First-principles data

r2SCAN+rVV10 predicts that NaYI4O12 (Cc) has a mean electron mass of 4.30 m_e. r2SCAN meta-GGA predicts that Cd3B2O6 (P-1) has an electrons per atom (filled shells, Cd 4d) of 9.9, a band centre from the valence band top (filled shells, Cd 4d) of -6.52 eV, an electrons per atom (filled shells, B 2p) of 1.0, a band centre from the valence band top (filled shells, B 2p) of -4.58 eV, an electrons per atom (filled shells, O 2p) of 5.1 and a band centre from the valence band top (filled shells, O 2p) of -3.01 eV.